Simulation summary

A missing O atom (VO) in orthorhombic barium titanate (site 4e at 0.5 0.24 0.27) was studied in HSE06 (remark: further charges may be stable; By its imaginary polar vibration the perfect crystal would distort at 0 K, and these numbers are for the undistorted form), where its full width at half maximum of the emission band at 300 K for hole capture at charge +1 equals 0.68 eV.

Cu substituting for Zn (CuZn) in 2H-zinc selenide was studied in r²SCAN with HSE06 band edges (remark: further charges may be stable), where its full width at half maximum of the emission band at 300 K for electron capture at charge 0 equals 0.24 eV.

Interstitial H in CaZrV2O8 [I-4m2] was studied in r²SCAN with HSE06 band edges (remark: further charges may be stable), where its full width at half maximum of the emission band at 300 K for hole capture at charge 0 equals 0.68 eV.

K substituting for Ba (KBa) in monoclinic barium magnesium disilicate was studied in r²SCAN with HSE06 band edges (remark: further charges may be stable), where its full width at half maximum of the emission band at 300 K for electron capture at charge 0 equals 0.77 eV.

Within r²SCAN with HSE06 band edges, a missing O atom (VO) in dysprosium oxide [Ia3̄, No. 206] is found to have a full width at half maximum of the emission band at 300 K for hole capture at charge +1 of 0.60 eV.

Within r²SCAN with HSE06 band edges, Cl on O's site in PbUO4 [Pbcm] (site 8e at 0.3 0.09 0.58) is found to have a full width at half maximum of the emission band at 300 K for hole capture at charge 0 of 0.58 eV.

Ir substituting for Ta (IrTa) in B-tantalum pentoxide was studied in HSE06, where its full width at half maximum of the emission band at 300 K for electron capture at charge 0 equals 0.69 eV.

Fe substituting for Zn (FeZn) in ZnIn₂Se₂S₂ [P1, No. 1] was studied in r²SCAN+rVV10 with HSE06 band edges, where its full width at half maximum of the emission band at 300 K for electron capture at charge +1 equals 0.27 eV.

Within HSE06, As substituting for Si (AsSi) in cadmium silicon phosphide chalcopyrite is found to have a full width at half maximum of the emission band at 300 K for hole capture at charge 0 of 0.28 eV.

Be vacancy in wurtzite BeO [P63mc] was studied in r²SCAN with HSE06 band edges (remark: further charges may be stable), where its full width at half maximum of the emission band at 300 K for electron capture at charge -1 equals 0.91 eV.

The Co interstitial (Coᵢ) in ceria (CeO₂) [Fm3̄m, No. 225] was studied in r²SCAN with HSE06 band edges (remark: further charges may be stable), where its full width at half maximum of the emission band at 300 K for electron capture at charge +3 equals 0.58 eV.

V on Zn's site in alpha-Zn2V2O7 [C2/c] was studied in r²SCAN with HSE06 band edges, where its full width at half maximum of the emission band at 300 K for hole capture at charge +1 equals 0.59 eV.